Calculated properties

Nb₄C₂PCl₂ (R3m) was studied in r2SCAN+rVV10, where its cell volume (hexagonal axes) equals 406.6 Å³ and its number of atoms in the cell equals 27.
Ti₂Ta₉S₂ (I4/mmm) was studied in r2SCAN, where its cell volume (26 atoms) equals 459.2 Å³.
Cs2AuH5 (I4mm) was studied in HSE06, where its cell volume (Z = 2) equals 376.5 Å³ and its volume per atom equals 23.53 Å³.
Within PBEsol, Cd₄HgS₄Te (Cm) is found to have a cell volume of 531.1 Å³ and a number of atoms in the cell of 20.
ordered Al₀.₆In₀.₄N (R3̄m) was studied in PET-OMat-S (machine-learned potential), where its cell volume (hexagonal axes, 30 atoms) equals 307.1 Å³.
Within PBEsol, La₃Pd₂ (R3̄) is found to have a cell volume (hexagonal axes, Z = 9) of 1203 Å³.
ZnCd4S2Se3 (R3m) was studied in r2SCAN, where its cell volume (hexagonal axes) equals 786.0 Å³ and its number of formula units Z equals 3.
Ba₂CdNpO₆ (P2₁/c) was studied in r2SCAN, where its cell volume (20 atoms) equals 317.8 Å³ and its volume per atom equals 15.89 Å³.
Within PBE, C15 HfNi2 (Fd-3m) is found to have a cell volume (24 atoms) of 332.8 Å³.
Sc4Zr3Ta4C8 (C2/m) was studied in r2SCAN, where its cell volume (38 atoms) equals 572.3 Å³ and its volume per atom equals 15.06 Å³.
TiTa2W5 (Pm) was studied in HSE06, where its cell volume equals 130.2 Å³ and its number of formula units Z equals 1.
Rb₂MnPdCl₆ (P4/mmm) was studied in r2SCAN+U+rVV10, where its cell volume (Z = 1) equals 246.4 Å³.